Computed values

K<sub>2</sub>Pa<sub>2</sub>PuTe<sub>6</sub> in C2/m, no. 12; r²SCAN+rVV10; calculated E<sub>CBM</sub> − E<sub>VBM</sub> in the gapped spin channel: 2.20 eV
Rb<sub>3</sub>AgF<sub>8</sub> in P6<sub>3</sub>mc, no. 186; r2SCAN; calculated E<sub>CBM</sub> − E<sub>VBM</sub> in the gapped spin channel: 0.74 eV